r2SCAN+rVV10 run on β-HgS finished: Raman shift Δν̃ of the most intense peak = 166 cm^-1